Calculated properties

Fe3CoPt8 in P2/m, No. 10 | DFT (LDA) (remark: not the ground state) | magnetic moment per formula unit 13.08 μB
TiBiS2 in P-6m2, No. 187 | AM05+SOC | magnetic moment per formula unit 0.49 μB
SbTiO3 in R3m, No. 160 | DFT (LDA) (remark: another spin order may be lower) | magnetic moment per formula unit 0.98 μB
HoAs2O4Cl in P4/mmm, No. 123 | DFT (r2SCAN) (remark: another spin order may be lower) | magnetic moment per formula unit 4.0 μB
NpTc2Si2 in I4/mmm, No. 139 | DFT (r2SCAN) | magnetic moment per formula unit 0.00 μB
AgZn2Al in R-3m, No. 166 | DFT (r2SCAN) | magnetic moment per formula unit 0.00 μB
Ta6Si2B in Amm2, No. 38 | DFT-PBE | magnetic moment per formula unit 0.00 μB
Zn3In8Sn3N14 in P21 | r2SCAN+rVV10 | magnetic moment per formula unit 0.00 μB